First-principles data

## ZrCuKS$_{3}$ [Cmcm, no. 63], T/K = 300
r²SCAN results
frequency below which heat is carried in 100 nm grains (50%): 69 cm-1
frequency below which heat is carried in 100 nm grains (90%): 167 cm-1